First-principles data

MoSeTe (space group C2/m) was studied in r2SCAN+rVV10, where its compression modulus equals 39 GPa.
Within r2SCAN+U, A-site-ordered perovskite Cu3Mn4O12Y is found to have an unscreened free-carrier plasma energy ħω_p of 2.06 eV, a percentage of solar radiation absorbed by an opaque slab of 75 %, a light transmittance τ_v of a 10 nm layer of 67 % and a mean ε2 over 800–2500 nm (interband only, no Drude term) of 1.9.
Within r2SCAN, magnesium zirconium trioxide (space group Pnma) is found to have an a-axis hole mass m_h,a of 0.84 m₀, a b-axis hole mass m_h,b of 1.1 m₀ and a hole mass parallel to the c-axis of 2.4 m₀.
The point defect Sn(In) in melt-quenched amorphous In–Ga–Zn–O (14.3 at.% In, 14.3 at.% Ga, 14.3 at.% Zn and 57.1 at.% O) (arithmetic mean over sites) was studied in HSE06 (remark: this method missed its lab check; a learned potential made the glass; only 1 of 6 sites gave a value), where its unrelaxed charge transition level from E_VBM, 0 → -1 in the 0 geometry equals 2.94 eV and its vertical CTL (0 → -1) depth from the CBM equals -0.24 eV.
Within r2SCAN, RbHg2ScF8 (space group P-1) is found to have a formation energy relative to the convex hull of 77 meV/atom, a cohesive energy (E_coh) of 3.74 eV/atom, a density of 5.62 g/cm3 and an E_form (SOC) of -2.672 eV/atom.
Within r2SCAN, Pd6Cu2Zn (space group C2/m) is found to have an absorption cross section per particle volume (C_abs/V) for a small sphere immersed in water, 400 to 700 nm of 18 μm²/μm³ and an absorption cross section per particle volume (C_abs/V) for a small sphere immersed in water, 700 to 1350 nm of 3.7 μm²/μm³.
KO3RbTi (space group P21/m) was studied in r2SCAN, where its electron effective mass for density of states calculations equals 3.1 m₀, its N_C (300 K) equals 1.4e+20 cm^-3, its energy separation to the next conduction band equals 0.59 eV, its hole effective mass equals 3.1 m₀, its density of states effective mass of holes equals 7.4 m₀ and its 300 K effective density of valence-band states N_V equals 5.1e+20 cm^-3.
Within r2SCAN, LaO6RuSr2 (space group P21/c) is found to have a vibrational Helmholtz free energy at 50 K of 53 meV/atom, a vibrational Helmholtz free energy at 100 K of 50 meV/atom, a vibrational Helmholtz free energy at 200 K of 38 meV/atom, a vibrational Helmholtz free energy at 298 K of 17 meV/atom, a vibrational Helmholtz free energy at 600 K of -87 meV/atom and a vibrational Helmholtz free energy at 1000 K of -281 meV/atom.
maricite sodium nickel orthophosphate (space group Pnma) was studied in r2SCAN+U and HSE06, where its frequency of the strongest IR mode equals 1078 cm^-1, its integrated molar absorption coefficient of the strongest IR band equals 751 km/mol, its summed IR intensity ΣI_IR equals 4219 km/mol and its highest polar LO phonon frequency equals 1165 cm^-1.
Within HSE06, TiV2Fe (space group Immm) (remark: without LO-TO splitting) is found to have a highest Γ-point phonon frequency of 341 cm^-1.
Pt6SbY (space group P4/mmm) was studied in PBEsol, where its min. optical phonon freq. at Γ (imag. as negative) equals 55.22 cm^-1.
Within r2SCAN, antiperovskite Dy3InN is found to have a Dy 5d projected DOS at the Fermi level (states/eV per Dy atom) of 0.57, an In 5s projected DOS at the Fermi level (states/eV per In atom) of 0.001, an In 5p projected DOS at the Fermi level (states/eV per In atom) of 0.011 and a N 2p projected DOS at the Fermi level (states/eV per N atom) of 0.033.
Within HSE06, LaO4SrTi (space group Aem2) is found to have a magnitude of the largest Ti magnetic moment within atomic spheres of 0.65 μ_B.
Within HSE06, C2LaNaO6 (space group Pmc21) is found to have a theoretical electronic band gap of 6.69 eV.
Mg7Zn (space group I4/mmm) was studied in r2SCAN, where its compression modulus equals 42 GPa.
The point defect I(Te) in CoGeTe (space group Pbca) was studied in r2SCAN with HSE06 band edges, where its E(+/0) - E_VBM equals 0.78 eV and its E_CBM - E(+/0) equals 0.01 eV.
Ba3BiC4Cs4F3O12Se(010) (space group Pmm2) was studied in r2SCAN+rVV10, where its γ_surf equals 0.30 J/m2.
Within PBEsol+DMFT, Co2Al2Si (space group C2/m) is found to have a largest long-lived d-shell local moment in the paramagnetic state of 0.109 μ_B, an instantaneous d-shell moment (maximum over sites) of 1.314 μ_B and a quasiparticle mass renormalization of 1.269.
Ba4OSn2 (space group P21/m) was studied in HSE06 + spin-orbit coupling, where its relaxation-time-normalized conductivity at room temperature (undoped, third-highest principal value) equals 3.0 ×10¹⁸ per Ω m s, its relaxation-time-normalized conductivity at 600 K (undoped, third-highest principal value) equals 4.5 ×10¹⁸ per Ω m s and its relaxation-time-normalized conductivity at 900 K (undoped, third-highest principal value) equals 5.3 ×10¹⁸ per Ω m s.
Within r2SCAN, Ag2Cu3F8 (space group C2/m) is found to have a hole mass along an axis tilted 19° from [10−1] of 1.0 m₀, a b-axis hole mass m_h,b of 4.6 m₀ and a hole mass along an axis tilted 14° from [101] of 26 m₀.
Within MACE-MPA-0 (machine-learned potential), Ag3NiPd (space group P2/m) is found to have a min. optical phonon freq. at Γ (imag. as negative) of -56.24 cm^-1.
Within r2SCAN+rVV10, Ni2Se3 (space group R-3m) (at 4.5 GPa) is found to have an atomic volume of 16.3 Å³ per atom.
Within r2SCAN+rVV10, Pm-3m LaPd3(111) on P4bm Ba2TiSi2O8(100) (remark: this method failed a lab check: work of separation) is found to have an interfacial work of separation of 0.85 J/m2.
Within r2SCAN+rVV10, FeCrTe4 (space group P2/m) is found to have an elastic constant C44 of 19.8 GPa, an elastic constant C55 of 11.3 GPa, an elastic constant C66 of 11.3 GPa, an elastic constant C15 of 0.9 GPa, an elastic constant C25 of 8.0 GPa and an elastic constant C35 of -8.7 GPa.